DFT results

Task: estimate the DFT-r2SCAN result for Ca₄Cu₃Pd (#25).
Answer: colour CIELAB (L*) 83, colour CIELAB (a*) -2, colour CIELAB (b*) 12 and colour CIELAB (C*) 12

Q: What does DFT-r2SCAN give for CaGd₂O₄ (#62)?
A: The elastic constant (C11) is 109 GPa, the elastic constant (C12) is 81.6 GPa, the elastic constant (C13) is 38.5 GPa, the elastic constant (C22) is 262 GPa, the elastic constant (C23) is 83.4 GPa and the elastic constant (C33) is 193 GPa.